First-principles data

1. La2TiNbO3N3 (R3, #146), (10-14) face: DFT (r2SCAN) specific surface energy 1.4 J/m2